Q: What does DFT (r2SCAN) give for PtPd$_3$Mo$_2$ [Pmm2]?
A: The Fermi-level density of states g(E$_F$) in the presence of SOC is 0.66 per eV per atom.